First-principles data

BaNd2ZnS5 (I4/mcm) by DFT-PBE → unit cell volume (Z = 4) 856.8 Å³
YScInN3 (I4mm) by DFT-PBEsol → unit cell volume (Z = 2) 153.0 Å³
CrSr2O2Cl2 (I4/mmm) by r2SCAN+rVV10 (remark: not the ground state) → cell volume V 250.6 Å³, number of atoms in the cell 14, volume per atom 17.90 Å³
KBiTi2O6 (potassium bismuth titanium oxide) (Pmm2) by SevenNet-l3i5 (machine-learned potential) → unit cell volume 139.5 Å³, number of atoms in the cell 10